[PBE] tetragonal Rb₂PdI₂Br₄ (I4/mmm): unit cell volume = 654.7 Å³, number of atoms in the cell = 18
[MACE-MPA-0 (machine-learned potential)] hexagonal Hf₂RuC (P6₃/mmc): unit-cell volume (8 atoms) = 121.4 Å³
[r2SCAN] orthorhombic Pd₃Cu₂Ge (Cmmm): unit cell volume = 164.3 Å³, number of formula units Z = 2
[PBEsol] orthorhombic Ta₅Al (Cmmm): cell volume (12 atoms) = 207.6 Å³, volume per atom = 17.30 Å³
[r²SCAN+rVV10] tetragonal Cs₂KZrOBr₅ (I4mm): unit cell volume = 684.1 Å³, number of formula units Z = 2, volume per atom = 34.20 Å³
[PBEsol] trigonal holmium oxysulfide (Ho₂O₂S) (P3̄m1): conventional cell volume (Z = 1) = 79.25 Å³, volume per atom = 15.85 Å³
[r²SCAN+rVV10] monoclinic CaSb₃S₃Br₅ (Pm): conventional cell volume (12 atoms) = 330.4 Å³
[PBEsol] In4BP5 (R3m): unit cell volume (hexagonal axes, 30 atoms) = 679.3 Å³
[AM05] tetragonal LiZn₂AlO₄ (I4̄2m): unit-cell volume (16 atoms) = 176.4 Å³
[r2SCAN] ThCr2Si2-type LaPd₂As₂: unit cell volume (Z = 2) = 195.9 Å³
[r2SCAN] monoclinic TiGeN₂O (Cc): cell volume V = 307.4 Å³, number of atoms in the cell = 20
[HSE06] Pb3MgS4 (R-3m): volume of the unit cell (hexagonal axes) = 582.3 Å³, number of formula units Z = 3, volume per atom = 24.26 Å³
[MEAM (force field)] rock-salt niobium(IV) carbide: volume of the unit cell (Z = 4) = 94.82 Å³, volume per atom = 11.85 Å³
[EAM (force field)] orthorhombic Fe₂Co₃Ni₃ (Pmmm): volume of the conventional unit cell = 89.40 Å³, number of atoms in the cell = 8
[r²SCAN+rVV10] tetragonal BaMg₂As₂ (I4/mmm): conventional cell volume = 255.2 Å³, number of atoms in the cell = 10
[r²SCANh] CuZn14InS16 (I-42m): unit cell volume = 1267 Å³, number of atoms in the cell = 64